compound & symmetry & method & remark & result \\
\hline
CaAc2ZrO6 & P21/c & DFT-HSE06 & - & theoretical E_g (direct) 6.16 eV; theoretical band gap with SOC 6.04 eV; theoretical E_g^dir (with SOC) 6.13 eV \\
monazite-type AsNdO4 & - & DFT-HSE06 & 4f levels left out & theoretical E_g (direct) 6.30 eV \\
SeTeW & Cm, No. 8 & DFT-HSE06 & - & theoretical E_g (direct) 1.61 eV \\
AgSnSbS4 & Imma & DFT-HSE06 & - & theoretical E_g (direct) 1.24 eV; theoretical band gap with SOC 0.42 eV; theoretical E_g^dir (with SOC) 1.24 eV \\